DFT results

P4/nmm BiOBr(001) on C2/c Ta2O5(110); r2SCAN+rVV10; work of separation (WoS) 0.307 J m-2; minimum interfacial distance 2.89 angstrom; interface dipole barrier -0.890 eV
MgRhIn4 (Pmma); DFT (r2SCAN); heat of formation -0.29 eV per atom
Sc6TeSSe (No. 8); WC (remark: doubtful: it includes the strain energy of another functional's geometry); heat of formation -1.08 eV per atom
antimony trisulfide (Sb2S3) (No. 2); r2SCAN and r2SCAN+rVV10; ε_inf 6.87; ionic permittivity 3.68; refr. index 2.62; double refraction 0.190; reflectance in the transparent region below the gap 0.201; clamped-ion polarisability 22.1 Å³ per formula unit [experiment: Sb2S3 (Pnma): electronic permittivity 7.2 (in the basal plane, 320 K, infrared reflectance); Sb2S3 (amorphous): refractive index 3.148 (at 633 nm, ellipsometry); Sb2S3 (stibnite, Pnma): size of the birefringence 0.37 (single crystal, at 431 nm, difference of two measured principal indices)]